Calculated properties

yuanjiangite (SnAu), Ga substitutional on Au, 12.5% Ga doping | mBEEF | near-Fermi-level density of states (DOS, window half-width ≈ 0.4 eV): 0.375 states/eV per atom
GeSi$_3$C$_3$Sn [Pm, #6] | PBEsol+D3(BJ) | near-Fermi-level density of states (DOS, window half-width ≈ 0.4 eV): 0.101 states/eV per atom
Pd$_4$Ba$_4$Te$_3$Se [Imm2, #44], (010) in-plane biaxial strain of +3%, no out-of-plane cell relaxation | BEEF-vdW | near-Fermi-level density of states (DOS, window half-width ≈ 0.4 eV): 0.059 states/eV per atom
Y$_3$O [R-3c, #167] | r²SCAN | near-Fermi-level density of states (DOS, window half-width ≈ 0.4 eV): 0.997 states/eV per atom